Simulation summary

| Formula | Space group | Method | Result |
|---|---|---|---|
| NaMnP | P4/nmm | DFT (PBEsol) | unit cell volume (6 atoms) 96.54 Å³ |
| monoclinic Sr₂ZrNbO₆ | C2/m, no. 12 | DFT (PBEsol) | volume of the unit cell 266.1 Å³; number of atoms in the cell 20; volume per atom 13.31 Å³ |
| orthorhombic RbSr₁₀PbSb₉ | Iba2, no. 45 | r²SCAN+rVV10 | volume of the conventional unit cell (Z = 4) 2900 Å³ |
| Pt2S3Se | Cm | HSE06+D3 | volume of the unit cell (12 atoms) 229.5 Å³ |
| MnNi4 | I4/m | DFT (PBEsol) | volume of the unit cell (10 atoms) 107.8 Å³; volume per atom 10.78 Å³ |
| MgMnO(PO4) | Cc | r²SCAN+U | volume of the unit cell 349.1 Å³; number of atoms in the cell 32 |
| tetragonal Ga₄Al₂P₃As₃ | P4̄m2, no. 115 | DFT (PBE) | cell volume (Z = 1) 266.6 Å³ |
| Mg2Pb | Fm-3m | DFT-LDA | unit cell volume (12 atoms) 312.6 Å³ |